olivine Mg2GeO4, temperature: 600 K by r2SCAN -> median free path (heat carriers) 13 nm, median speed (heat carriers) 4.0 km/s, median lifetime (heat carriers) 3.0 ps
triclinic P2S7 (P-1, #2), temperature: 300 K by r²SCAN+rVV10 -> median free path (heat carriers) 11 nm, median speed (heat carriers) 1.8 km/s, median lifetime (heat carriers) 5.9 ps
rhombohedral BiGa3(BO3)4 (R32, #155), temperature: 300 K by r2SCAN -> median free path (heat carriers) 18 nm, median speed (heat carriers) 2.5 km/s, median lifetime (heat carriers) 8.8 ps
orthorhombic CuMnVS4 (Imma, #74), temperature: 600 K by r2SCAN -> median free path (heat carriers) 49 nm, median speed (heat carriers) 3.0 km/s, median lifetime (heat carriers) 13 ps